Calculated properties

crystal	space group	theory	energy above the hull (EAH) [meV/atom]	energy of cohesion [eV per atom]	DOS at EF [per eV per atom]	unenhanced Sommerfeld coefficient γ [mJ/(mol K²)]	density ρ [g/cm3]	formation energy per atom including spin-orbit coupling [eV per atom]
SnCrRh2	P4/mmm	r2SCAN meta-GGA	69	4.75	0.57	5.40	10.19	-0.341